- Li4NpO5 (I4/m): r2SCAN+rVV10 unit cell volume 192.8 Å³, number of formula units Z 2
- trigonal Rb2PtGe2 (P-3m1): LAK unit cell volume 217.8 Å³, number of atoms in the cell 5, volume per atom 43.56 Å³
- monoclinic Pb6Se5S (C2/m): r2SCAN+rVV10 unit cell volume 683.8 Å³, number of formula units Z 2, volume per atom 28.49 Å³
- Al3P2As (I-4m2): PET-OMat-S (machine-learned potential) unit cell volume 260.6 Å³, number of formula units Z 2, volume per atom 21.72 Å³
- VNbCN (P4/mmm): PET-OMAD-S (machine-learned potential) unit cell volume (Z = 1) 39.04 Å³, volume per atom 9.761 Å³
- orthorhombic In2Te3Se2 (Cmc2_1): r2SCAN+rVV10 unit cell volume 908.3 Å³, number of atoms in the cell 28, volume per atom 32.44 Å³
- tetragonal LuPtSi (I4_1md): r2SCAN unit cell volume 230.9 Å³, number of formula units Z 4
- CrRu5 (Amm2): r2SCAN unit cell volume (Z = 2) 160.6 Å³
- tetragonal Sr2Pd3CuBi4 (P-4m2): PET-MAD-S 1.6 (machine-learned potential) unit cell volume 253.3 Å³, number of atoms in the cell 10
- trigonal CoNiSn2 (P-3m1): HSE06 unit cell volume 66.62 Å³, number of atoms in the cell 4, volume per atom 16.66 Å³
- hexagonal Zr4GaO2S (P-6m2): r2SCAN unit cell volume 122.1 Å³, number of formula units Z 1
- cubic NaAg2AlH6 (Fm-3m): r2SCAN unit cell volume (40 atoms) 419.9 Å³, volume per atom 10.50 Å³
- tetragonal FeCoPd (I4mm): PBEsol unit cell volume 73.85 Å³, number of atoms in the cell 6
- orthorhombic LiAl2TaO6 (Pnnm): r2SCAN unit cell volume 195.6 Å³, number of atoms in the cell 20
- tetragonal BaAu2F12 (P-4m2): r2SCAN+rVV10 unit cell volume (15 atoms) 252.0 Å³
- AgLiTaNbO6 (R3): MACE-MPA-0 (machine-learned potential) unit cell volume (hexagonal axes) 361.2 Å³, number of atoms in the cell 30
- monoclinic TlAg47S24 (P2/m): r2SCANh unit cell volume 1493 Å³, number of atoms in the cell 72, volume per atom 20.73 Å³
- trigonal ordered Sn0.25Si0.75C (P3m1): PET-OMat-S+D3(BJ) (machine-learned potential) unit cell volume (8 atoms) 93.08 Å³
- rhombohedral BiI3: PBE+D3(BJ) unit cell volume (hexagonal axes, 24 atoms) 1012 Å³, volume per atom 42.17 Å³
- HfTi5N4 (C2/m): r2SCAN unit cell volume 235.8 Å³, number of formula units Z 2
- orthorhombic Lu5Cr2B2C5 (Cmmm): PBE unit cell volume (28 atoms) 380.8 Å³, volume per atom 13.60 Å³
- trigonal Zn2Sc2S5 (P-3m1): PET-OMat-S+D3(BJ) (machine-learned potential) unit cell volume (9 atoms) 166.9 Å³, volume per atom 18.54 Å³
- Ti(CO3)2 (P21/c): HSE06 unit cell volume (18 atoms) 223.0 Å³
- Sn3GeO8 (Pmmm): PBEsol unit cell volume (12 atoms) 138.6 Å³, volume per atom 11.55 Å³